CsAgSiTe3 in Cmcm by G0W0@r2SCAN (with r2SCAN's spin-orbit coupling added) => calculated spin-orbit-corrected G0W0 minimum direct gap 2.17 eV, calculated G0W0+SOC direct–fundamental gap difference 0.09 eV
BaH(OH) in P4/nmm, No. 129 by G0W0@r2SCAN (with r2SCAN's spin-orbit coupling added) => calculated spin-orbit-corrected G0W0 minimum direct gap 5.04 eV, calculated G0W0+SOC direct–fundamental gap difference 0.00 eV
TiSnO4 in Cmm2, No. 35 by G0W0@r2SCAN (with r2SCAN's spin-orbit coupling added) => calculated spin-orbit-corrected G0W0 minimum direct gap 3.93 eV, calculated G0W0+SOC direct–fundamental gap difference 0.00 eV
Sb(BF4)F4 in Cmcm by G0W0@r2SCAN (with r2SCAN's spin-orbit coupling added) => calculated spin-orbit-corrected G0W0 minimum direct gap 10.08 eV, calculated G0W0+SOC direct–fundamental gap difference 0.00 eV
KSbSe2 in P-1 by G0W0@r2SCAN (with r2SCAN's spin-orbit coupling added) => calculated spin-orbit-corrected G0W0 minimum direct gap 2.45 eV, calculated G0W0+SOC direct–fundamental gap difference 0.04 eV
In2SiO5 in Pnnm, No. 58 by G0W0@r2SCAN (with r2SCAN's spin-orbit coupling added) => calculated spin-orbit-corrected G0W0 minimum direct gap 4.82 eV, calculated G0W0+SOC direct–fundamental gap difference 0.08 eV
ZnScInSnO6 in R3, No. 146 by G0W0@r2SCAN (with r2SCAN's spin-orbit coupling added) => calculated spin-orbit-corrected G0W0 minimum direct gap 4.53 eV, calculated G0W0+SOC direct–fundamental gap difference 0.35 eV
coesite (SiO2) by G0W0@r2SCAN => calculated spin-orbit-corrected G0W0 minimum direct gap 9.75 eV, calculated G0W0+SOC direct–fundamental gap difference 0.21 eV